First-principles data

| Crystal | Symmetry | System | Functional | Result |
|---|---|---|---|---|
| GaRh₆Hf | P4/mmm | - | PET-OMat-S (machine-learned potential) | frequency of the lowest Γ-point optical mode (negative values denote imaginary frequencies) 100.9 1/cm |
| YInO3 | Pnma | -1.6% biaxial strain in the (010) plane | PBEsol | frequency of the lowest Γ-point optical mode (negative values denote imaginary frequencies) 66.17 1/cm; relative permittivity εr (electronic contribution, averaged over directions) 4.625; long-wavelength index of refraction (isotropic average) 2.151 |
| IrBa₂O₄ | I4/mmm | -0.5% axial strain in the [110] direction | HSE06 | frequency of the lowest Γ-point optical mode (negative values denote imaginary frequencies) 93.79 1/cm |
| SrBa₂Cl₆ | P-62m | [1-100]–[0001] shear strain: +1.5% | r2SCAN | frequency of the lowest Γ-point optical mode (negative values denote imaginary frequencies) 54.57 1/cm; relative permittivity εr (electronic contribution, averaged over directions) 3.099; long-wavelength index of refraction (isotropic average) 1.760 |